Calculated properties

BiSbS in P-3m1 / r2SCAN+rVV10 / volume of the conventional unit cell (Z = 12) 1030 Å³
PtAgO2 in P2/m / PBE0 / unit cell volume (Z = 2) 109.0 Å³ / volume per atom 13.62 Å³
β-As2Te3 / r2SCAN+rVV10 / volume of the unit cell (hexagonal axes, Z = 3) 426.9 Å³
AcOsSi2 in P21/m / DFT-r2SCAN / volume of the unit cell (8 atoms) 163.4 Å³ / volume per atom 20.43 Å³
Al3InSb4 in P-43m / DFT (LDA) / conventional cell volume 235.6 Å³ / number of formula units Z 1 / volume per atom 29.45 Å³
Cu2CdGeS4 in I-42m / DFT-r2SCAN / unit cell volume (16 atoms) 316.6 Å³
SrCa3Se8 in P2 / OFR2 / unit-cell volume (12 atoms) 309.6 Å³ / volume per atom 25.80 Å³
Ag2Zn2AlGaTe6 in P1 / DFT (LDA) / volume of the conventional unit cell 344.9 Å³ / number of atoms in the cell 12 / volume per atom 28.74 Å³